{"formula": "cubic Sr2InRuO6", "sg": "Fm-3m, no. 225", "xc": "r2SCAN", "mean Bader charge on strontium atoms [e]": 1.65, "mean Bader charge on indium atoms [e]": 2.03, "mean Bader charge on ruthenium atoms [e]": 2.17, "mean Bader charge on oxygen atoms [e]": -1.25}
{"formula": "Sr3Mn2O5Cl2", "sg": "I4/mmm", "xc": "r2SCAN+U", "theoretical E_g [eV]": 0.0}
{"formula": "tetragonal MnNi2RhN", "sg": "P4/mmm, no. 123", "xc": "r2SCAN", "Ni quadrupolar coupling magnitude [MHz]": 9.28, "maximum nickel nuclear quadrupole resonance (NQR) frequency [MHz]": 4.94, "V_zz(Rh) [×10²¹ V/m²]": -1.02, "η_Q(Rh)": 0.00, "V_zz(N) [×10²¹ V/m²]": -2.17, "η_Q(N)": 0.00}
{"formula": "tetragonal TiIr", "case": "under uniaxial strain of -2.4% in the [001] direction", "xc": "HSE12s+SOC", "electronic DOS in a window of about ±0.2 eV centered on the Fermi energy [states/eV per atom]": 0.626, "avg. Fermi velocity v_F [10⁵ m/s]": 5.254, "uniaxial stress (+ tensile, − compressive) [GPa]": -6.723}
{"formula": "tetragonal YAl2Sn", "sg": "P4/mmm, no. 123", "xc": "r2SCAN", "optical reflectivity R at 450 nm [%]": 66, "optical reflectivity R at 550 nm [%]": 66, "optical reflectivity R at 633 nm [%]": 64, "optical reflectivity R at 650 nm [%]": 64}
{"formula": "CaZnBiSb", "sg": "I4/mmm", "xc": "PET-MAD-S 1.6 (machine-learned potential)", "atomic volume [Å3/atom]": 27}
{"formula": "CsBaSbBr6", "sg": "P312", "xc": "PBEsol", "K_0 [GPa]": 9}
{"formula": "tetragonal NbP(001) grown on cubic GaP(100)", "xc": "r2SCAN+rVV10", "minimum distance across the interface d_min [Å]": 2.37}
{"formula": "orthorhombic SrGeOSe2(100) surface", "sg": "P212121, no. 19", "case": "slab thickness = 9.3 Å", "xc": "LDA", "surface electron affinity χ [eV]": 3.9}
{"formula": "monoclinic PdAg5Au6", "sg": "C2/m, no. 12", "xc": "r2SCAN", "interband ε_2 at 3 eV": 6.1, "interband ε_2 at 5 eV": 4.6}
{"formula": "SrCaI2Br2", "sg": "P-1", "xc": "HSE06", "theoretical E_g [eV]": 4.3}
{"formula": "Ge35Sb31Se25S9 glass", "xc": "r2SCAN with HSE06's shift", "remark": "a learned potential made the glass; this method failed a lab check: Tauc gap, between like materials", "theoretical band gap energy by the Tauc method [eV]": 0.484}
{"formula": "GeI2 on SnS", "xc": "r2SCAN+rVV10", "adhesion energy [meV Å⁻²]": 13.77, "separation between the two sheets [Å]": 3.559, "interfacial dipole step ΔV [eV]": -0.088}
{"formula": "triclinic C26H20MnN10O4S2", "sg": "P-1, no. 2", "xc": "r2SCAN+rVV10", "energy separation to the next valence band of the same spin [eV]": 0.41, "separation of the valence-band edges of the two spin channels [eV]": 1.35}
{"formula": "rhombohedral RbNaSn2Br6", "sg": "R3, no. 146", "xc": "r2SCAN+rVV10", "effective mass of electrons [mₑ]": 0.70}
{"formula": "triclinic MgTi3V5O16", "sg": "P1, no. 1", "xc": "r2SCAN+U", "volume scaling exponent of the magnetic moment": 0.11, "K [GPa]": 123}
{"formula": "tetragonal ScSbSe3", "sg": "I4/m, no. 87", "xc": "HSE06", "theoretical E_g [eV]": 1.7}
{"formula": "cubic UPuFeIr", "sg": "F-43m, no. 216", "xc": "r2SCAN", "optical reflectivity R at 450 nm [%]": 58, "optical reflectivity R at 550 nm [%]": 68, "optical reflectivity R at 633 nm [%]": 68, "optical reflectivity R at 650 nm [%]": 68}
{"formula": "orthorhombic BaSrMgAsP", "sg": "Cmc21, no. 36", "case": "conduction-band electrons", "xc": "r2SCAN+SOC", "Seebeck coefficient α for a doping density of 1e+18/cm³ at room temperature [μV/K]": -397, "Seebeck coefficient α for a doping density of 1e+19/cm³ at room temperature [μV/K]": -207, "Seebeck coefficient α for a doping density of 1e+20/cm³ at room temperature [μV/K]": -67, "Seebeck coefficient α for a doping density of 1e+21/cm³ at room temperature [μV/K]": -31}
{"formula": "hexagonal LaFeNi4", "sg": "P-6m2, no. 187", "xc": "r2SCAN", "K_0 [GPa]": 138}
{"formula": "tetragonal Li2AgSbS4", "sg": "I-42m, no. 121", "case": "cell parameters taken from Li2AgAsS4", "xc": "HSE06", "theoretical minimum direct energy gap [eV]": 2.712}
{"formula": "trigonal Sn2Sb2Te4S", "sg": "P-3m1, no. 164", "xc": "r2SCAN+rVV10", "B/G": 1.55, "P-wave velocity V_P [km s⁻¹]": 3.30, "shear wave velocity [km s⁻¹]": 1.94, "average elastic wave velocity v_m [km s⁻¹]": 2.15, "θ_D [K]": 205, "minimum lattice thermal conductivity [W/mK]": 0.41}
{"formula": "tetragonal ordered Sn0.25Ge0.25Si0.5", "sg": "I-42d, no. 122", "xc": "r2SCAN", "V_zz(Sn) [×10²¹ V/m²]": 1.01, "η_Q(Sn)": 0.00, "V_zz(Ge) [×10²¹ V/m²]": -0.086, "η_Q(Ge)": 0.00, "Ge quadrupolar coupling magnitude [MHz]": 0.406, "maximum germanium nuclear quadrupole resonance (NQR) frequency [MHz]": 0.068}
{"formula": "orthorhombic Sc2O2ClBr", "sg": "Pmm2, no. 25", "case": "2D sheet, 2 layers thick", "xc": "SevenNet-0+D3(BJ) (machine-learned potential)", "cleavage energy [J/m²]": 0.2}